Computed values

compound; space group; case; method; remark; result
yttrium aluminum monoclinic (Y4Al2O9); P2_1/c, #14; (001) face, top layer O, then O and Y; r²SCAN; -; "occupied surface-state energy referenced to the valence band top 1.13 eV; energy separation of unfilled surface states below the conduction-band bottom 1.24 eV; half the trace of the surface stress tensor (tensile positive) 1.2 N/m"
CaZr(AsO4)2; I-4m2, #119; (332) face, top layer O, then O and 2 O; r²SCAN; -; "occupied surface-state energy referenced to the valence band top 0.38 eV; energy separation of unfilled surface states below the conduction-band bottom 0.91 eV; half the trace of the surface stress tensor (tensile positive) -1.1 N/m"
Ag2CrO2(PO4); C2/m, #12; (20-1) face, top layer 2 Ag, then O; r²SCAN; -; "occupied surface-state energy referenced to the valence band top 0.30 eV; half the trace of the surface stress tensor (tensile positive) -0.4 N/m"
cobalt(II) chromate (CoCrO4); Cmcm, #63; (110) face, top layer O, then Cr and 2 O; r2SCAN+U; -; "occupied surface-state energy referenced to the valence band top 0.26 eV; half the trace of the surface stress tensor (tensile positive) 0.4 N/m"
YInO3; Pnma; (100) surface, ending in 2 O over YO; r²SCAN; -; "occupied surface-state energy referenced to the valence band top 0.17 eV; energy separation of unfilled surface states below the conduction-band bottom 0.75 eV; half the trace of the surface stress tensor (tensile positive) 1.0 N/m"
ZnInGaSe4; I-4, #82; (100) face, top layer 2 Se, then ZnInGa; r2SCAN+rVV10; -; "occupied surface-state energy referenced to the valence band top 0.53 eV; half the trace of the surface stress tensor (tensile positive) 0.2 N/m"
cobalt pyroborate (Co2B2O5); P-1, #2; (10-1) face, top layer O, then Co; r2SCAN+U; -; "occupied surface-state energy referenced to the valence band top 0.34 eV; energy separation of unfilled surface states below the conduction-band bottom 0.33 eV; half the trace of the surface stress tensor (tensile positive) 0.7 N/m"
barium nickel vanadate (BaNi2V2O8); R-3, #148; (01-12) face, top layer O, then Ni; r2SCAN+U; -; "occupied surface-state energy referenced to the valence band top 0.14 eV; half the trace of the surface stress tensor (tensile positive) 0.4 N/m"
KCrP2S7; C2, #5; (10-1) face, top layer S, then S, P, S, KCrS3, S and P; r²SCAN; -; "occupied surface-state energy referenced to the valence band top 0.21 eV; half the trace of the surface stress tensor (tensile positive) 0.0 N/m"
CsTmSiS4; P212121; (010) surface, ending in half a plane of S over S; r2SCAN+rVV10; 4f levels left out; "occupied surface-state energy referenced to the valence band top 0.56 eV; half the trace of the surface stress tensor (tensile positive) 0.0 N/m"
barium germanate (BaGeO3); P2_12_12_1, #19; (001) face, top layer O, then Ba; r²SCAN; -; "occupied surface-state energy referenced to the valence band top 0.37 eV; half the trace of the surface stress tensor (tensile positive) 0.5 N/m"
Zn2Mo3O8; P63mc; (10-10) surface, ending in half a plane of O over O; r2SCAN+U; -; "occupied surface-state energy referenced to the valence band top 1.36 eV; energy separation of unfilled surface states below the conduction-band bottom 0.49 eV; half the trace of the surface stress tensor (tensile positive) 0.8 N/m"